crystal & symmetry & case & functional & remark & result \\
\hline
Ag4 Al3 Ga1 S8 & No. 5 & - & PBEsol+D3 & doubtful: it includes the strain energy of another functional's geometry & formation energy from the elements -0.83 eV per atom \\
Mg2 O7 P1 V1 & No. 8 & - & r2SCAN & - & electron Fröhlich coupling constant 8.22; mean longitudinal optical phonon energy 78 meV \\
Hg4 S1 Te3 & No. 115 & - & HSE06 + spin-orbit coupling & - & number density of carriers of each sign without doping at 300 K 9e+17 per cm³; number density of carriers of each sign without doping at 600 K 3.9e+18 per cm³; number density of carriers of each sign without doping at 900 K 8.9e+18 per cm³ \\
Ba1 O16 Ta6 & No. 38 & neutral oxygen vacancy (V_O), 4d site (0, 0.19, 0.58), under O-rich conditions & r2SCAN & - & defect formation energy (no ionic relaxation) 7.01 eV; ΔM_tot 0.0 μB \\
O3 Sb1 Tl1 & No. 148 & temperature: 300, carriers: holes, doping: 19 & phonons at Γ and the response to a field (r2SCAN+rVV10) & - & static dielectric constant εs (AMSET input) 10.6; effective polar-optical-phonon (POP) energy 33 meV \\
In1 Mg1 Mn1 O4 & No. 91 & - & r2SCAN+U & - & total magnetic moment per atom 0.00 Bohr magnetons per atom \\
Sb3Te2S & P-3m1 & - & HSE06 & - & computed E_gap 0.00 eV \\
SrNiZnGa & R3m & - & BEEF-vdW & without LO-TO splitting & highest Γ-point phonon frequency 212 cm-1 \\